DFT results

DFT (PBE) gives Ti (Im-3m) a unit cell volume of 34.61 Å³ and a number of atoms in the cell of 2.
rVV10 predicts that 1T-platinum(IV) selenide (P-3m1, trigonal) has a unit cell volume of 65.34 Å³ and a number of formula units Z of 1.
PET-OMat-S (machine-learned potential) gives Au2AlAsSe4 (I-4, tetragonal) a unit cell volume of 425.5 Å³ and a number of formula units Z of 2.
DFT (r2SCAN) gives LaAg3Al (I4mm) a unit cell volume (Z = 2) of 219.8 Å³ and a volume per atom of 21.98 Å³.
EAM (force field) predicts that Ni3Fe4Pd2Co3 (P321, trigonal) has a unit cell volume of 143.5 Å³ and a number of atoms in the cell of 12.
PET-MAD-S 1.6 (machine-learned potential) predicts that SnSi2O6 (C222) has a unit cell volume of 291.2 Å³, a number of atoms in the cell of 18 and a volume per atom of 16.18 Å³.
mBEEF predicts that CaGaPO (P3m1, trigonal) has a unit cell volume (Z = 1) of 72.49 Å³.
r²SCAN+rVV10 gives LiBC4N4 (P-43m) a unit cell volume of 163.0 Å³ and a number of atoms in the cell of 10.
DFT (r2SCAN) predicts that TiMnRuRh (F-43m) has a unit cell volume (Z = 4) of 226.9 Å³ and a volume per atom of 14.18 Å³.
r²SCAN+rVV10 gives Ti5In2Bi (I4/mmm, tetragonal) a unit cell volume (16 atoms) of 297.0 Å³.
DFT (r2SCAN) gives RbBiF4 (Pnma, orthorhombic) a unit cell volume of 383.8 Å³ and a number of formula units Z of 4.
PET-OMat-S+D3(BJ) (machine-learned potential) gives BaLi2Te2 (I4/mmm, tetragonal) a unit cell volume of 272.9 Å³ and a number of atoms in the cell of 10.
r²SCAN+rVV10 gives SnP2O6 (C2) a unit cell volume of 245.3 Å³, a number of atoms in the cell of 18 and a volume per atom of 13.63 Å³.
r²SCAN+rVV10 gives HfNbTiN3 (P312, trigonal) a unit cell volume (12 atoms) of 131.0 Å³.
rSCAN predicts that B4N2PAs (P3m1, trigonal) has a unit cell volume (Z = 1) of 73.86 Å³.
DFT (r2SCAN) predicts that cubic perovskite CsCdBr3 (Pm-3m) has a unit cell volume of 170.5 Å³ and a number of formula units Z of 1.
r²SCAN+rVV10 gives AgGaTe3 (C2/c, monoclinic) a unit cell volume (40 atoms) of 1140 Å³ and a volume per atom of 28.49 Å³.
DFT (r2SCAN) gives barium titanium oxide (I-43m, cubic) a unit cell volume (Z = 8) of 518.4 Å³.
DFT (r2SCAN) predicts that LiCa9PbCuNi4Si8O32 (P1) has a unit cell volume (56 atoms) of 707.3 Å³.
r²SCAN+U gives CaTi2O(PO4)2 (Pnma) a unit cell volume of 692.7 Å³, a number of atoms in the cell of 56 and a volume per atom of 12.37 Å³.
hybrid DFT (HSE06) gives thallium(I) metaphosphate (P-421c, tetragonal) a unit cell volume of 688.4 Å³ and a number of atoms in the cell of 40.
DFT (PBEsol) predicts that Pt2Si3 (P63/mmc, hexagonal) has a unit cell volume (Z = 2) of 158.0 Å³ and a volume per atom of 15.80 Å³.
HSE06+D3 predicts that ordered Al0.5Ga0.5Te (Cm, monoclinic) has a unit cell volume of 751.7 Å³, a number of atoms in the cell of 24 and a volume per atom of 31.32 Å³.
DFT (PBEsol) predicts that AuCu2Al (Pmmm) has a unit cell volume of 54.82 Å³ and a number of formula units Z of 1.
TM predicts that PtSi2 (Pnnm, orthorhombic) has a unit cell volume (6 atoms) of 93.49 Å³.
HSE03 gives V4InZnC2 (P-6m2) a unit cell volume (Z = 1) of 99.23 Å³.
rigid-ion Morse (force field) gives LiNbO3-type zinc metagermanate a unit cell volume (hexagonal axes) of 283.4 Å³ and a number of atoms in the cell of 30.
DFT (PBE) gives CsFe2As2 (I4/mmm, tetragonal) a unit cell volume (10 atoms) of 234.6 Å³.
DFT (r2SCAN) predicts that HfTaSb2 (P21, monoclinic) has a unit cell volume of 167.0 Å³ and a number of atoms in the cell of 8.
r²SCAN+rVV10 predicts that ScInS2 (P63/mmc, hexagonal) has a unit cell volume of 177.7 Å³ and a number of formula units Z of 2.
DFT (PBEsol) predicts that 24R-carborundum has a unit cell volume (hexagonal axes) of 503.3 Å³ and a number of formula units Z of 24.
DFT (PBEsol) predicts that Hf3NbC2N2 (Cmmm, orthorhombic) has a unit cell volume of 184.7 Å³, a number of atoms in the cell of 16 and a volume per atom of 11.55 Å³.